First-principles data

Formula  Symmetry  System  Functional  Remark  Result
diamond cubic Si  Fd-3m  Bi on Si's site next to interstitial Si  r2SCAN  -  transition level above valence band (+3/+1) 0.13 eV; transition level above valence band (+1/0) 0.49 eV; transition level above valence band (0/-1) 0.65 eV
CdZn₃Se₄  #115  antisite Se on the Cd sublattice (Se_{Cd})  r2SCAN+rVV10 with HSE06 band edges  -  transition level above valence band (+2/+1) 0.03 eV; transition level below conduction band (+2/+1) 2.07 eV; transition level above valence band (+1/0) 0.48 eV; transition level below conduction band (+1/0) 1.63 eV; transition level above valence band (0/-1) 1.61 eV; transition level below conduction band (0/-1) 0.49 eV
TiSi₂O₆  #15  O vacancy (V_{O}), 8f site at (0.14, 0.49, 0.96)  r2SCAN with HSE06 band edges  -  transition level above valence band (+2/+1) 3.12 eV; transition level below conduction band (+2/+1) 2.09 eV
Ag₂InGaS₄  #82  In vacancy (V_{In})  HSE06  further charges may be stable  transition level above valence band (+3/+1) 0.23 eV; transition level below conduction band (+3/+1) 1.60 eV
CaZrGeO₅  #2  O vacancy (V_{O}), 2i site at (0.07, 0.66, 0.87)  DD-RSH-CAM  further charges may be stable  transition level above valence band (+2/0) 4.07 eV; transition level below conduction band (+2/0) 3.26 eV
a-Ca₀.₁Mg₀.₁Si₀.₂O₀.₆  -  Cu-for-Mg substitution (Cu_{Mg}), ⟨…⟩ over sites  HSE06  this method failed its lab check; a learned potential made the glass; HSE06 spreads holes too much in silica  transition level above valence band (+1/0) 0.21 eV; transition level below conduction band (+1/0) 5.52 eV; transition level above valence band (0/-1) 3.10 eV; transition level below conduction band (0/-1) 2.64 eV
2H delafossite CuAlO₂  -  interstitial Al (Alᵢ)  r2SCAN with HSE06 band edges  -  transition level above valence band (0/-1) 3.09 eV; transition level below conduction band (0/-1) 0.41 eV
TaRuAs  #216  Ta vacancy (V_{Ta})  r2SCAN with HSE06 band edges  -  transition level above valence band (-2/-3) 1.08 eV; transition level below conduction band (-2/-3) 0.25 eV
alpha-BaZn₂As₂  -  Li-for-Zn substitution (Li_{Zn}), 4c (0.1, 0.25, 0.05)  HSE06  -  transition level above valence band (0/-1) 0.00 eV; transition level below conduction band (0/-1) 0.78 eV
Bi5O7(NO3)  P21/c  O vacancy, site 4e at 0.48 0.74 0.72  HSE06  further charges may be stable  transition level above valence band (+2/0) 2.44 eV; transition level below conduction band (+2/0) 1.47 eV
a-Si₀.₃₃₃₃O₀.₆₆₆₇  -  S-for-O substitution (S_{O}), ⟨…⟩ over sites  HSE06  this method failed its lab check; a learned potential made the glass; HSE06 spreads holes too much in silica; often metastable  transition level above valence band (0/-1) 7.43 eV; transition level below conduction band (0/-1) 0.06 eV
chalcopyrite MgSiAs₂  -  Si vacancy (V_{Si})  HSE06  -  transition level above valence band (+2/+1) 0.53 eV; transition level below conduction band (+2/+1) 1.28 eV; transition level above valence band (+1/0) 0.62 eV; transition level below conduction band (+1/0) 1.19 eV
Ba2DySbO6  Fm-3m  Zr on Dy's site  HSE06  4f levels left out  transition level above valence band (+1/-1) 4.49 eV; transition level below conduction band (+1/-1) 1.14 eV
AgZn3InS5  P1  Zn on Ag's site, site 1a at 0.5 0.52 0.6  r2SCAN with HSE06 band edges  -  transition level above valence band (+1/0) 2.37 eV; transition level below conduction band (+1/0) 0.03 eV
Ba₂MgB₆O₁₂  #148  O vacancy (V_{O}), 18f site at (0.05, 0.22, 0.41)  r2SCAN with HSE06 band edges  -  transition level above valence band (+2/0) 3.05 eV; transition level below conduction band (+2/0) 4.15 eV; transition level above valence band (0/-1) 5.82 eV; transition level below conduction band (0/-1) 1.38 eV; transition level above valence band (-1/-2) 6.46 eV; transition level below conduction band (-1/-2) 0.73 eV
bixbyite In₂O₃  #206  Zn–Mg defect pair (Zn_{In}–Mg_{In})  PBE0  the host may rearrange around Mg_In–Zn_In(+1)  transition level above valence band (+1/0) 0.98 eV